Computed values

Crystal, Symmetry, System, Method, Result
Pu2SOF2, P-4m2, P-4m2 atomic arrangement with 100% mixed pairs, HSE12, maximum atom-resolved spin moment 4.515 Bohr magnetons
WMnPd6, P4/mmm, -, r²SCAN, d ln M/d ln V 0.20; bulk modulus 193 GPa
Ca4Cu5Ge3, Cm, -, r²SCAN, plasma frequency ω_p 2.50 eV; RMS Fermi velocity 4.19 ×10⁵ m/s; product of resistivity and mean free path 39.3 ×10⁻¹⁶ Ω m²; minimum plasma frequency 1.62 eV; largest intraband plasma frequency 3.31 eV; electrical resistivity times electron mean free path (ρ·λ) for transport along the best axis 23.6 ×10⁻¹⁶ Ω m²
SrMg2Cu, Cmcm, -, r²SCAN, stiffness matrix element C11 52.8 GPa; stiffness matrix element C12 26.0 GPa; stiffness matrix element C13 30.9 GPa; stiffness matrix element C22 39.4 GPa; stiffness matrix element C23 19.5 GPa; stiffness matrix element C33 65.2 GPa